compound, symmetry, theory, remark, result
AuScZn, Cmcm, DFT (PBEsol), -, unit cell volume 210.7 Å³; number of formula units Z 4
CdHg2SeTe2, Cmc21, r²SCAN+rVV10, -, cell volume 782.4 Å³; number of formula units Z 4
AuPb2, I4/mcm, AM05, -, unit cell volume (Z = 4) 308.1 Å³
C4N4PtZn, P42/mcm, PET-MAD-S 1.6 (machine-learned potential), -, conventional cell volume 387.8 Å³; number of formula units Z 2
SeSi, R3m, r²SCAN+D4, -, unit cell volume (hexagonal axes) 127.3 Å³; number of formula units Z 3
half-Heusler ZrNiGe, F-43m, DFT (PBEsol), -, unit-cell volume 197.2 Å³; number of formula units Z 4
AsBiO4, P21/c, r²SCAN+rVV10, -, conventional cell volume (24 atoms) 318.5 Å³
ilmenite-type NiO3Ti, -, rigid-ion Morse (force field), not the ground state, "cell volume V (hexagonal axes, 30 atoms) 311.8 Å³"